compound	space group	functional	remark	volume of the conventional unit cell [Å³]	number of atoms in the cell
Co5 Nb1	P-62m	r2SCAN	doubtful	70.05	6